Calculated properties

[r²SCAN] tetragonal SrMg₂PtSn (I4mm): spectral reflectance R(λ) at 450 nm = 52 %, spectral reflectance R(λ) at 550 nm = 59 %, spectral reflectance R(λ) at 633 nm = 57 %, spectral reflectance R(λ) at 650 nm = 58 %
[r²SCAN] monoclinic Sc₄Ga₂S (C2/m): average Bader volume of Sc = 13.3 Å³, average Bader volume of Ga = 30.5 Å³, average Bader volume of S = 25.2 Å³
[GGA-PBEsol] Zr6AlC (R-3), on the lattice of Zr6AlO: e-ph resistivity at 300 K (I ∥ ab) = 112.0 micro-ohm cm, c-axis ρ_e-ph at 300 K = 105.0 micro-ohm cm, λ_ep = 0.745, electron mean free path at 300 K = 1.647 nm
[r²SCAN] rhombohedral AgAuSn₆ (R3̄): 400–700 nm absorption cross section per volume of a sphere in water in the small-particle limit = 7.1 μm²/μm³, 700–1350 nm absorption cross section per volume of a sphere in water in the small-particle limit = 1.7 μm²/μm³
[r²SCAN] Cu5O4(PO4)2 (P-1): paramagnetic Curie temperature θ_p = -92 K
[r²SCAN] Ti3Ir4Zn (Pmma): computed E_gap = 0.00 eV
[AM05] tetragonal CsK₂MnSe₄ (I4̄2m), spins up-up-down: computed E_gap = 0.70 eV
[r2SCAN shifted to the HSE06 gap] monoclinic RbCdBe₂F₈ (C2/m): n(0) = 1.57, high-frequency relative permittivity = 2.46, index of refraction at 589 nm = 1.65, optical birefringence (λ → ∞) = 0.392, optical birefringence at 589 nm = 0.571, photon energy at which the direct absorption coefficient reaches 1 μm⁻¹ = 2.91 eV
[GGA-PBEsol] monoclinic Rb₂YScSe₂S₂ (P2/m): formation energy per atom = -1.76 eV per atom
[HISS] orthorhombic Cr₄AgZnTe₄Se₄ (Imm2): largest atomic spin magnetic moment = 3.304 μ_B
[GGA-PBEsol] In3Al2As5 (R3m), +4.5% uniaxial strain along [0001], other dimensions held: frequency of the lowest Γ-point optical mode (negative values denote imaginary frequencies) = 34.35 cm^-1
[r²SCAN] Sc4CuZn (P4/mmm): interband imaginary permittivity ε″ at 0.5 eV = 57, interband imaginary permittivity ε″ at 0.75 eV = 39, interband imaginary permittivity ε″ at 1 eV = 31, interband imaginary permittivity ε″ at 1.25 eV = 22, interband imaginary permittivity ε″ at 1.5 eV = 18, interband imaginary permittivity ε″ at 2 eV = 15
[r2SCAN+rVV10] C10H12CuN4O6S2 (P-1): saturation magnetisation μ_0M_s = 0.033 T
[r²SCAN] rhombohedral Mg₂NiCr₃S₈ (R3̄m): saturation magnetisation μ_0M_s = 0.36 T, electron spin polarisation at ε_F = -100 %
[r²SCAN] orthorhombic Sc₆MgIr₅ (015) surface (Immm): surface formation energy = 1.62 J/m2
[r2SCAN+U] orthorhombic CrHPO₃·2H₂O (P2₁2₁2₁): computed lowest direct bandgap = 2.67 eV